Simulation summary

K3SbSe4 (#161), valence-band holes by HSE06 with spin–orbit coupling → Seebeck coefficient α for a doping density of 1e+18/cm³ at 600 K 682 μV/K, Seebeck coefficient α for a doping density of 1e+19/cm³ at 600 K 484 μV/K, Seebeck coefficient α for a doping density of 1e+20/cm³ at 600 K 291 μV/K, Seebeck coefficient α for a doping density of 1e+21/cm³ at 600 K 124 μV/K